DFT results

Within r²SCAN+rVV10, TlGaGeTe3 (Cmcm) is found to have an absorption cross section per particle volume (C_abs/V) for a small sphere immersed in water, 400 to 700 nm of 6.5 μm²/μm³ and an absorption cross section per particle volume (C_abs/V) for a small sphere immersed in water, 700 to 1350 nm of 1.0 μm²/μm³. rhombohedral CdZn3SnO6 (No. 160) was studied in r²SCAN+D3(BJ), where its CBM effective mass equals 0.12 m_e. Within MACE-MPA-0 (machine-learned potential), rhombohedral Sr2IrCu (No. 160) is found to have a lowest optical phonon frequency at Γ (imaginary shown as negative) of 78.53 cm⁻¹. Within r2SCAN, rhombohedral CaLa2Y (No. 166) is found to have a worst-axis ρ0λ of 33.5 ×10⁻¹⁶ Ω m². Within PBEsol, rhombohedral Cd4Zn3S6Se (No. 160) (-1% biaxial strain in the (0001) plane) is found to have an average volume per atom of 22.4 Å^3/atom. trigonal TlZnSbBr6 (No. 149) was studied in PBEsol, where its Debye characteristic temperature from elastic data equals 117.6 K. orthorhombic LaMg5Ir2 (No. 71) was studied in r2SCAN, where its net magnetic moment μ equals 0.00 μB/atom. tetragonal Hf2NiRhCu2Al2 (No. 115) was studied in r2SCAN, where its reflection dip wavelength λ_dip equals 560 nm and its reflectivity at the bottom of the spectral dip equals 38 %. ScMoO4 (P-1) (no spin) was studied in r2SCAN, where its heat of formation equals -2.81 eV/atom. tetragonal BaYAg2 (No. 123) was studied in r2SCAN, where its calculated bandgap energy equals 0.00 eV. Within r2SCAN, the (10-11) face of beta-molybdenum disilicide (terminated by Si over MoSi, from the bulk band edges) is found to have a surface ionization potential (IP) of 4.41 eV. Within r2SCAN, tetragonal KZn2Ge2 (No. 139) is found to have an optical dielectric constant (real part, 633 nm) of 20 and an ε2 at 633 nm of 7.9. The (100) face of tetragonal NiPd3 (No. 123) (terminated by a half layer of Pd over NiPd) was studied in r2SCAN, where its local magnetic moment of the topmost Pd atoms equals 0.32 Bohr magnetons and its local magnetic moment of the topmost Ni atoms equals 1.18 Bohr magnetons. tetragonal AgAl3P2Se2 (No. 115) was studied in r2SCAN, where its CBM effective mass equals 0.40 m_e. Within r²SCAN with HSE06 band edges, a niobium-for-uranium substitution in rhombohedral Tm6UO12 (No. 148) (remark: 4f levels left out) is found to have an E(−1/0) - E_VBM of 0.92 eV and an E_CBM - E(−1/0) of 2.79 eV. tetragonal CuGaCl4 (No. 112) was studied in r2SCAN, where its nearest-neighbour bond length d(Ga–Cl) equals 2.20 Å and its nearest-neighbour bond length d(Cu–Cl) equals 2.32 Å.